Calculated properties

formula, space group, case, theory, remark, result
Ba6SnNb4O18 (barium tin niobium oxide), #166, "V_O defect, site 18h at 0.16 0.84 0.53", r²SCAN with HSE06 band edges, further charges may be stable, emission FWHM at room temperature for hole capture in charge state +1 0.68 eV
CdNiPd3O8 (cadmium nickel palladium oxide), #166, -, r²SCAN+U, -, calculated minimum direct band gap 1.27 eV
SrCu4F12 (strontium copper fluoride), #204, -, DFT (r2SCAN), -, ε_1 at 633 nm 1.9; imaginary part of the dielectric function at 633 nm 1.8
cubic cesium cadmium trichloride, -, -, DFT (PBEsol), without LO-TO splitting, highest-frequency Γ mode without LO–TO splitting 236 cm⁻¹